Crystal  Symmetry  Method  Result
AsTeAt  P3m1, no. 156  r2SCAN+rVV10  geometric thickness of one layer (without vdW radii) 3.53 Å; single-layer strain on separation from the parent crystal -0.2 %; bulk interlayer spacing 6.82 Å; min. interlayer contact length 4.04 Å
MgSe$_2$O$_6$F$_2$  P$\bar{3}$, no. 147  r2SCAN+rVV10  geometric thickness of one layer (without vdW radii) 6.53 Å; single-layer strain on separation from the parent crystal -0.3 %; bulk interlayer spacing 6.78 Å; min. interlayer contact length 2.99 Å
V3Cl8  C2/m  r2SCAN+U+rVV10  geometric thickness of one layer (without vdW radii) 2.83 Å; bulk interlayer spacing 5.70 Å; min. interlayer contact length 3.56 Å
GaSiSe  R$\bar{3}$m, no. 166  r2SCAN+rVV10  geometric thickness of one layer (without vdW radii) 7.83 Å; single-layer strain on separation from the parent crystal 0.0 %; bulk interlayer spacing 11.11 Å; min. interlayer contact length 3.94 Å
BS  R-3m  r2SCAN+rVV10  geometric thickness of one layer (without vdW radii) 3.37 Å; single-layer strain on separation from the parent crystal 0.0 %; bulk interlayer spacing 6.82 Å; min. interlayer contact length 3.87 Å
CdGaCl$_4$  P$\bar{1}$, no. 2  r2SCAN+rVV10  geometric thickness of one layer (without vdW radii) 5.95 Å; bulk interlayer spacing 8.99 Å; min. interlayer contact length 3.69 Å
La$_2$FeCo  R3m, no. 160  r2SCAN+rVV10  geometric thickness of one layer (without vdW radii) 3.79 Å; single-layer strain on separation from the parent crystal 0.7 %; bulk interlayer spacing 7.33 Å; min. interlayer contact length 4.17 Å
C$_{14}$H$_8$Cl$_4$K$_2$O$_5$  C2/c, no. 15  r2SCAN+rVV10  geometric thickness of one layer (without vdW radii) 16.07 Å; bulk interlayer spacing 15.71 Å; min. interlayer contact length 2.75 Å